DFT results

1. Fe5W(PO4)6 (space group P1): r2SCAN+U magnetization 0.32 T
2. cesium phosphide CsP7 (space group Pbcm), at 600 K: r2SCAN+rVV10 frequency below which phonons contribute 50% of κ_L in 100 nm grains 114 1/cm, frequency below which phonons contribute 90% of κ_L in 100 nm grains 266 1/cm
3. tantalum oxide TaO2 (space group I4_1/a): r²SCAN Ta c-axis RMS displacement at 298 K 0.055 angstrom, root mean square atomic displacement (Ta, ⊥ c, 298 K) 0.056 angstrom, O c-axis RMS displacement at 298 K 0.080 angstrom, root mean square atomic displacement (O, ⊥ c, 298 K) 0.080 angstrom
4. HfCu intermetallic (space group P4/nmm): r²SCAN heat of formation -0.2 eV/atom
5. HgIn2Se4 (space group I-4), electrons: HSE06 + spin-orbit coupling Seebeck coefficient (1e+18 cm⁻³ doping, 300 K) -238 μV K⁻¹, Seebeck coefficient (1e+19 cm⁻³ doping, 300 K) -85 μV K⁻¹, Seebeck coefficient (1e+20 cm⁻³ doping, 300 K) -23 μV K⁻¹
6. lanthanum gallium silicide La3Ga4Si6 (space group P-3m1): r²SCAN bare intraband plasma frequency ħω_p 3.68 eV, smallest principal Drude plasma energy ħω_p 1.47 eV, lowest plasmon energy 14.28 eV, solar absorptance at zero transmittance 45 %, visible transmittance T_vis at a film thickness of 10 nm 25 %, energy width ΔE of the hyperbolic window 0.00 eV
7. ScGa2AsS3 (space group Cm): r2SCAN+D3(BJ)-ATM calculated bandgap 1.3 eV
8. La12Ni6Ag intermetallic (space group Im-3): r²SCAN imaginary part of the interband dielectric function at 3 eV 12, imaginary part of the interband dielectric function at 5 eV 5.5
9. L11 CuPt (space group R-3m), +1.5% biaxial strain in the (11-20) plane: PET-OMAD-S (machine-learned potential) frequency of the lowest Γ-point optical mode (negative values denote imaginary frequencies) 99.36 1/cm
10. lanthanum yttrium manganese silicide LaY3Mn4Si4 (space group P4mm): r²SCAN elastic constant C11 159 GPa, elastic constant C12 34.7 GPa, elastic constant C13 50.2 GPa, elastic constant C33 124 GPa, elastic constant C44 61.2 GPa, elastic constant C66 73.6 GPa
11. Be2CdS2Se (space group C222): HSE calculated bandgap 2.3 eV
12. hafnium copper germanide Hf2CuGe2 (space group C2/m), (20-1) surface: the study of adsorption in HSE06+D4 (starting from r2SCAN's structures) adsorption energy of hydrogen from HSE06 with the D4 dispersion correction -0.69 eV, energy of adsorption of CO from the D4-corrected HSE06 hybrid functional -1.25 eV, E_ads(H) − E_ads(CO) (HSE06+D4) 0.56 eV
13. cesium tin chloride CsSn2Cl6 (space group Fm-3m): r2SCAN+rVV10 plasma energy along the a direction 2.83 eV, unscreened plasma frequency along b 2.83 eV, unscreened plasma frequency along c 2.83 eV, ħω_p (largest principal component) 2.83 eV
14. TiCoCu intermetallic (space group I4mm): GGA-PBEsol electronic DOS in a window of about ±0.2 eV centered on the Fermi energy 0.787 states/eV per atom, average Fermi velocity 2.078 10⁵ m/s, spin polarisation of the electronic states near the Fermi level -10.51 %, largest local spin magnetic moment μ_spin 0.430 Bohr magnetons
15. cobalt aluminum germanide Co4Al3Ge (space group Pmmm): PET-OMat-S (machine-learned potential) polycrystalline shear modulus in the Voigt-Reuss-Hill approximation 67.23 GPa, modulus of elasticity (Hill average) 178.2 GPa, ν (Hill average) 0.325, v_L (polycrystal) 6.143 km/s, polycrystalline transverse sound velocity 3.125 km/s, Debye temperature from elastic constants 458.8 K
16. Ba3Ni4Ga2 intermetallic (space group C2/m): r²SCAN worst-axis resistivity scaling figure of merit ρ_0 × λ 60.7 ×10⁻¹⁶ Ω m²
17. Ti6Ni7Ga16 intermetallic (space group Fm-3m): r²SCAN heat of formation -0.5 eV/atom
18. lithium yttrium indium fluoride Li3Y2InF12 (space group C2/c), gap: G0W0: the Bethe-Salpeter equation (on r2SCAN's bands) lowest singlet exciton binding energy from the Bethe–Salpeter equation 1.878 eV, total oscillator strength f_tot of the first bright exciton 0.14 per nm³, polarization-maximized oscillator strength of the lowest bright excitonic transition 0.4 per nm³, singlet–triplet energy gap ΔE_ST 163.9 meV
19. Ru3Re gate electrode on a-SiO2: r2SCAN with HSE06 band edges (remark: a learned potential made the glass; doubtful) Φ_Bp 4.921 eV
20. Ni2Pd3Cu intermetallic (space group P4/mmm): r²SCAN crystallographic density D_x 10.6 g/cm3
21. potassium lithium beryllium fluoride KLiBeF4 (space group P6_3): r²SCAN 1D u_rms(K) at 298 K 0.144 angstrom, 1D u_rms(Li) at 298 K 0.131 angstrom, 1D u_rms(Be) at 298 K 0.116 angstrom, 1D u_rms(F) at 298 K 0.177 angstrom
22. SiH3Cl (space group Cmc21): rVV10 (remark: doubtful) harmonic mean of the directional hole effective masses 1.393 m_e
23. BaMoF6 (space group P-1): r2SCAN+U √⟨u_a²⟩ of F at 298 K 0.124 angstrom, root mean square displacement (RMSD) of F along the crystallographic b axis at 298 K 0.129 angstrom, F c-axis RMS displacement at 298 K 0.129 angstrom
24. strontium gallium antimonide Sr3GaSb3 (space group P2_1/c): r2SCAN+rVV10 E above hull 0.0 meV per atom, energy of cohesion 3.53 eV/atom, crystallographic density D_x 4.93 g/cm3, energy of formation including the spin-orbit interaction -1.066 eV/atom; vs measured: density = 4.92 g/cm³ (theoretical density from unit cell)
25. low-temperature Li3AsO4: r²SCAN electron polaron coupling constant α 1.90, electron polaron binding energy 168 meV, polaron mass for electrons 0.85 m_e, hole Fröhlich coupling constant 4.58, binding energy E_pol of a hole polaron 424 meV, polaron mass for holes 11 m_e
26. calcium bismuth oxide Ca4Bi2O (space group I4/mmm): r2SCAN+rVV10 and r2SCAN frequency of the strongest Raman-active phonon 163 1/cm, percent area of the most intense Raman band 49, Raman scattering efficiency S of the strongest mode 1200 ×10⁻⁹ per cm per sr, differential Raman cross section per unit volume summed over all lines 2500 ×10⁻⁹ per cm per sr, directionally averaged high-frequency permittivity 8.69
27. francium potassium selenide FrKSe5 (space group Cm): HSE calculated bandgap 1.8 eV
28. Zr2TiRh3 intermetallic (space group Immm): BEEF-vdW (remark: doubtful: it includes the strain energy of another functional's geometry) heat of formation -0.8 eV/atom
29. indium aluminum antimonide InAl3Sb4 (space group Pmn2_1): DD-r2SCANH with spin-orbit coupling difference between the lowest direct and fundamental band gaps (E_dir − E_g) in DD-r2SCANH 0.05 eV
30. ZnSrTeO5 (space group C2/c): r²SCAN absolute value of the nuclear quadrupole coupling constant of zinc 8.35 MHz, highest nuclear quadrupole resonance frequency of zinc 2.41 MHz, Te-site V_zz 16.7 ×10²¹ V/m², electric field gradient asymmetry η at the tellurium nucleus 0.26
31. Ca3AsP (space group P2_1/c): r2SCAN+rVV10 E above hull 36 meV per atom, energy of cohesion 3.97 eV/atom, crystallographic density D_x 2.85 g/cm3
32. NbBa3P3O (space group Pnma), (011) surface, outermost layer BaP, subsurface BaP and NbO: r2SCAN+rVV10 vertical relaxation of surface phosphorus (negative towards the centre of the slab) -0.03 angstrom, vertical relaxation of surface barium (negative towards the centre of the slab) -0.03 angstrom